Calculated properties

## Pr₂Ga (space group Pnma)
r²SCAN results
energy above the ground-state hull: 18 meV atom⁻¹
density of states at the Fermi energy: 0.88 per eV per atom
Sommerfeld constant without mass enhancement: 6.24 mJ/(mol K²)
density: 6.72 g/cm3

## YSi₃ (space group I4/mmm)
r²SCAN results
heat capacity at constant volume (50 K): 16.8 J/(mol K)
heat capacity at constant volume (100 K): 49.2 J/(mol K)
heat capacity at constant volume (200 K): 80.0 J/(mol K)
heat capacity at constant volume (298 K): 90.0 J/(mol K)
heat capacity at constant volume (600 K): 97.2 J/(mol K)
heat capacity at constant volume (1000 K): 98.8 J/(mol K)

## Hf₂IrCo₂, slab cut parallel to the (100) plane, about 10 Å thick (on the ordered crystal's own axes)
PBEsol+DMFT results
linear specific heat coefficient γ: 37.825 mJ/(mol K²)

## Tl₂AgNpCl₈ (space group P2/m)
r2SCAN+rVV10 results
energy above the ground-state hull: 92 meV atom⁻¹
cohesion energy: 3.37 eV/atom
density of states at the Fermi energy: 0.13 per eV per atom
Sommerfeld constant without mass enhancement: 3.7 mJ/(mol K²)
density: 4.78 g/cm3
spin-orbit-corrected formation energy per atom: -1.395 eV/atom

## La₂Zn₃Ge₄ (space group Cmce)
r²SCAN results
energy above the ground-state hull: 90 meV atom⁻¹
cohesion energy: 3.58 eV/atom
density of states at the Fermi energy: 0.37 per eV per atom
Sommerfeld constant without mass enhancement: 7.92 mJ/(mol K²)
density: 6.92 g/cm3

## Y₂Fe₃Si (space group P6₃/mmc)
r²SCAN results
energy above the ground-state hull: 88 meV atom⁻¹
cohesion energy: 4.75 eV/atom
density of states at the Fermi energy: 0.12 per eV per atom
Sommerfeld constant without mass enhancement: 1.74 mJ/(mol K²)
density: 6.23 g/cm3

## rock-salt InN (space group Fm-3m)
PET-OMAD-S (machine-learned potential) results
mean linear thermal expansivity at room temperature: 12.80 ppm/K
mean Gruneisen parameter ⟨γ⟩ (300 K): 2.350
isobaric heat capacity at room temperature: 43.72 J/(mol K)
S at 298.15 K: 48.22 J/(mol K)
experiment: InN (hexagonal, P63mc): standard entropy = 43.5 J/(mol K) (298 K); InN (wurtzite, P63mc): linear thermal expansion coefficient = 3.8 10⁻⁶/K (298 K), heat capacity = 41.22 J/(mol K)

## TiCo₇ (space group Fm-3m)
PBEsol+DMFT results
linear specific heat coefficient γ: 62.752 mJ/(mol K²)

## ScMn₂Ga₄ (space group I4/mmm)
r²SCAN results
energy above the ground-state hull: 21 meV atom⁻¹
cohesion energy: 3.50 eV/atom
density of states at the Fermi energy: 0.39 per eV per atom
Sommerfeld constant without mass enhancement: 6.51 mJ/(mol K²)
density: 6.60 g/cm3

## Y5Ir4Si10 (space group P4/mbm)
a learned potential, harmonic, at constant volume, without any electrons' part, on a structure that the potential relaxed and DFT didn't results
harmonic heat capacity at 298 K by a learned potential: 424 J/(mol K)

## γ-brass Cu₉Al₄
r²SCAN results
energy above the ground-state hull: 0.0 meV atom⁻¹
cohesion energy: 4.03 eV/atom
density of states at the Fermi energy: 0.22 per eV per atom
Sommerfeld constant without mass enhancement: 6.6 mJ/(mol K²)
density: 7.04 g/cm3
experiment: density = 6.85 g/cm³ (γ)

## CaPtAs₂ (space group P2/m)
r²SCAN results
energy above the ground-state hull: 77 meV atom⁻¹
cohesion energy: 4.28 eV/atom
density of states at the Fermi energy: 0.10 per eV per atom
Sommerfeld constant without mass enhancement: 0.92 mJ/(mol K²)
density: 7.34 g/cm3
spin-orbit-corrected formation energy per atom: -0.883 eV/atom

## ZnIn₂SnO₆ (space group R3)
r²SCAN results
phonon entropy S_ph(50 K): 13 J/(mol K)
phonon entropy S_ph(100 K): 51 J/(mol K)
phonon entropy S_ph(200 K): 133 J/(mol K)
phonon entropy S_ph(298 K): 204 J/(mol K)
phonon entropy S_ph(600 K): 357 J/(mol K)
phonon entropy S_ph(1000 K): 479 J/(mol K)

## Ca₂MgPd₃Ge₄ (space group P-4m2)
r²SCAN results
energy above the ground-state hull: 68 meV atom⁻¹
cohesion energy: 4.00 eV/atom
density of states at the Fermi energy: 0.46 per eV per atom
Sommerfeld constant without mass enhancement: 10.7 mJ/(mol K²)
density: 6.13 g/cm3

## BaLaZn₂Si₂ (space group P-3m1)
r²SCAN results
energy above the ground-state hull: 0.0 meV atom⁻¹
cohesion energy: 3.64 eV/atom
density of states at the Fermi energy: 0.57 per eV per atom
Sommerfeld constant without mass enhancement: 8.10 mJ/(mol K²)
density: 5.20 g/cm3

## Ba2NiIrIn4 (space group Amm2)
r²SCAN results
energy above the ground-state hull: 52 meV atom⁻¹
cohesion energy: 3.63 eV/atom
density of states at the Fermi energy: 0.51 per eV per atom
Sommerfeld constant without mass enhancement: 9.68 mJ/(mol K²)
density: 7.84 g/cm3
spin-orbit-corrected formation energy per atom: -0.443 eV/atom

## amorphous Ti39Al37Hf24 oxide
r2SCAN+rVV10 results
remark: a learned potential made the glass
vibrational entropy S_vib at room temperature: 1.98 k_B per atom
ZPVE: 78.7 meV atom⁻¹

## LaRu2IrB2 (space group Cmmm)
r²SCAN results
energy above the ground-state hull: 41 meV atom⁻¹
cohesion energy: 6.57 eV/atom
density of states at the Fermi energy: 0.52 per eV per atom
Sommerfeld constant without mass enhancement: 7.32 mJ/(mol K²)
density: 11.28 g/cm3
spin-orbit-corrected formation energy per atom: -0.563 eV/atom

## Sc₄Zr₂Sn₃C₃ (space group C2/c)
r²SCAN results
energy above the ground-state hull: 3 meV atom⁻¹
cohesion energy: 5.84 eV/atom
density of states at the Fermi energy: 0.30 per eV per atom
Sommerfeld constant without mass enhancement: 8.4 mJ/(mol K²)
density: 5.75 g/cm3
spin-orbit-corrected formation energy per atom: -0.830 eV/atom

## amorphous As₄₈Te₅₂ (at.%)
r2SCAN+rVV10 results
remark: a learned potential made the glass
vibrational entropy S_vib at room temperature: 5.52 k_B per atom
ZPVE: 21.5 meV atom⁻¹

## CoRuAs (space group F-43m)
PBEsol+DMFT results
linear specific heat coefficient γ: 16.248 mJ/(mol K²)

## FeNi₃ (space group Imm2)
r²SCAN results
energy above the ground-state hull: 102 meV atom⁻¹
cohesion energy: 4.68 eV/atom
density of states at the Fermi energy: 1.05 per eV per atom
Sommerfeld constant without mass enhancement: 9.92 mJ/(mol K²)
density: 8.87 g/cm3

## Y₃Cu₂Sn₄ (space group C2/m)
r²SCAN results
energy above the ground-state hull: 43 meV atom⁻¹
cohesion energy: 4.31 eV/atom
density of states at the Fermi energy: 0.28 per eV per atom
Sommerfeld constant without mass enhancement: 5.94 mJ/(mol K²)
density: 6.92 g/cm3
spin-orbit-corrected formation energy per atom: -0.625 eV/atom

## La₅TaN₆ (space group C2/m)
r²SCAN results
energy above the ground-state hull: 40 meV atom⁻¹
cohesion energy: 6.18 eV/atom
density of states at the Fermi energy: 0.25 per eV per atom
Sommerfeld constant without mass enhancement: 7.0 mJ/(mol K²)
density: 8.05 g/cm3
spin-orbit-corrected formation energy per atom: -1.484 eV/atom

## TaIrCu4 (space group F-43m)
r²SCAN results
energy above the ground-state hull: 47 meV atom⁻¹
cohesion energy: 5.28 eV/atom
density of states at the Fermi energy: 0.15 per eV per atom
Sommerfeld constant without mass enhancement: 2.16 mJ/(mol K²)
density: 13.83 g/cm3
spin-orbit-corrected formation energy per atom: -0.174 eV/atom

## Ni₄Au (space group C2/m), on the lattice of Pt4Au
PBEsol+DMFT results
linear specific heat coefficient γ: 140.05 mJ/(mol K²)

## BaNiRuP₂ (space group I-4m2)
r²SCAN results
energy above the ground-state hull: 37 meV atom⁻¹
cohesion energy: 4.90 eV/atom
density of states at the Fermi energy: 0.62 per eV per atom
Sommerfeld constant without mass enhancement: 7.35 mJ/(mol K²)
density: 6.26 g/cm3

## MnAu6Al2 (space group C2/m)
r²SCAN results
energy above the ground-state hull: 4 meV atom⁻¹
cohesion energy: 3.75 eV/atom
density of states at the Fermi energy: 0.25 per eV per atom
Sommerfeld constant without mass enhancement: 5.31 mJ/(mol K²)
density: 14.38 g/cm3
spin-orbit-corrected formation energy per atom: -0.328 eV/atom

## L12 Ni₃Ge, -0.8% uniaxial strain along [111]
PBEsol+DMFT results
linear specific heat coefficient γ: 7.756 mJ/(mol K²)

## MgIrZnSi (space group P-6m2)
r²SCAN results
energy above the ground-state hull: 0.0 meV atom⁻¹
cohesion energy: 4.32 eV/atom
density of states at the Fermi energy: 0.16 per eV per atom
Sommerfeld constant without mass enhancement: 1.52 mJ/(mol K²)
density: 8.29 g/cm3
spin-orbit-corrected formation energy per atom: -0.561 eV/atom

## NiPt₃Se₄ (space group Fmmm)
PBEsol+DMFT results
linear specific heat coefficient γ: 19.128 mJ/(mol K²)

## NiCu₂Al₂ (space group C2/c)
r²SCAN results
energy above the ground-state hull: 76 meV atom⁻¹
cohesion energy: 4.26 eV/atom
density of states at the Fermi energy: 0.33 per eV per atom
Sommerfeld constant without mass enhancement: 3.85 mJ/(mol K²)
density: 6.53 g/cm3